{"formula": "UPt5Al2", "sg": "I4/mmm", "xc": "DFT-PBEsol", "remark": "another spin order may be lower", "net moment [μB/formula unit]": 2.15}
{"formula": "Mg2Ti3B2O4", "sg": "R-3m", "xc": "DFT-HSE06", "net moment [μB/formula unit]": 0.03}
{"formula": "Bi2 Pb1 Te4", "sg": "C2/c", "xc": "r2SCAN+rVV10", "net moment [μB/formula unit]": 0.00}
{"formula": "Fe3Co2Ni", "sg": "P4/mmm", "xc": "RPBE", "net moment [μB/formula unit]": 12.48}
{"formula": "Ti4Mn4N", "sg": "R-3m", "xc": "DFT-r2SCAN", "net moment [μB/formula unit]": 1.22}
{"formula": "Ca1 O4 S1", "sg": "I41/a", "xc": "DFT-r2SCAN", "net moment [μB/formula unit]": 0.00}
{"formula": "CsZn4As3", "sg": "P4/mmm", "xc": "r2SCAN+rVV10", "net moment [μB/formula unit]": 0.00}
{"formula": "N2 O7 Zr1", "sg": "R-3", "xc": "r2SCAN+rVV10", "net moment [μB/formula unit]": 0.00}
{"formula": "Cd2 Eu1 P2", "sg": "P-3m1", "xc": "PBE0", "net moment [μB/formula unit]": 7.0}
{"formula": "As2 Mn1 Y1", "sg": "P4/nmm", "xc": "DFT (LDA)", "remark": "another spin order may be lower", "net moment [μB/formula unit]": 1.80}
{"formula": "Lu6 O12 Te1", "sg": "R-3", "xc": "DFT-HSE06", "net moment [μB/formula unit]": 0.00}
{"formula": "Cl1 S1 Sc1", "sg": "P21/m", "xc": "rev-vdW-DF2", "net moment [μB/formula unit]": 0.00}
{"formula": "Rb2AmTe3O12", "sg": "R-3m", "xc": "DFT-r2SCAN", "net moment [μB/formula unit]": 0.00}
{"formula": "Ra2ZnPuO6", "sg": "Fm-3m", "xc": "DFT-r2SCAN", "net moment [μB/formula unit]": 0.00}
{"formula": "In2V2O7", "sg": "Fd-3m", "xc": "DFT-r2SCAN", "remark": "the magnetic order is undecided", "net moment [μB/formula unit]": 2.00}
{"formula": "Br5 La1 Li1 Na3", "sg": "R3m", "xc": "HSEsol", "net moment [μB/formula unit]": 0.00}
{"formula": "Cd1 Se4 Zn3", "sg": "I-42m", "xc": "DFT-r2SCAN", "net moment [μB/formula unit]": 0.00}
{"formula": "B2 CoFe", "sg": "Pm-3m", "xc": "DFT (LDA)", "net moment [μB/formula unit]": 4.32}
{"formula": "Hf1 Si1 W1", "sg": "Pnma", "xc": "DFT-r2SCAN", "net moment [μB/formula unit]": 0.00}
{"formula": "N24 P7 Tc1 Zn16", "sg": "Pm", "xc": "r2SCANh", "remark": "the magnetic order is undecided", "net moment [μB/formula unit]": 2.00}
{"formula": "WMo2VSe8", "sg": "P-6m2", "xc": "DFT-PBE", "remark": "another spin order may be lower", "net moment [μB/formula unit]": 0.89}
{"formula": "Ba1 F4 Zn1", "sg": "Cmc21", "xc": "r2SCAN+rVV10", "net moment [μB/formula unit]": 0.00}
{"formula": "Ni4 Se8 Sn1", "sg": "F-43m", "xc": "DFT-r2SCAN", "net moment [μB/formula unit]": 0.00}
{"formula": "Heusler MnCo2Si", "sg": "Fm-3m", "xc": "DFT-PBEsol", "net moment [μB/formula unit]": 5.0}
{"formula": "CdI2-type VCl2", "sg": "P-3m1", "xc": "r2SCAN+D3", "remark": "in its own antiferromagnetic order", "net moment [μB/formula unit]": 0.00}
{"formula": "FePtNi2", "sg": "Pmm2", "xc": "DFT-PBEsol", "remark": "another spin order may be lower", "net moment [μB/formula unit]": 4.68}
{"formula": "MnFePd3Ni3", "sg": "P4mm", "xc": "DFT-r2SCAN", "remark": "another spin order may be lower", "net moment [μB/formula unit]": 10.19}
{"formula": "Pt1 Se2 Te2 V1", "sg": "P3m1", "xc": "r2SCAN+D3(BJ)", "remark": "another spin order may be lower", "net moment [μB/formula unit]": 1.49}
{"formula": "Nb4 Ni1 P1", "sg": "P4/mcc", "xc": "DFT-r2SCAN", "net moment [μB/formula unit]": 0.00}
{"formula": "Ce1 Li2 Zn3", "sg": "P6/mmm", "xc": "DFT-r2SCAN", "remark": "another spin order may be lower", "net moment [μB/formula unit]": 1.15}
{"formula": "Cl1 Fe1 O2 Sr1", "sg": "Pnna", "xc": "DFT-r2SCAN", "net moment [μB/formula unit]": 0.00}
{"formula": "As2 Co2 K1", "sg": "I4/mmm", "xc": "r2SCAN+rVV10", "net moment [μB/formula unit]": 0.00}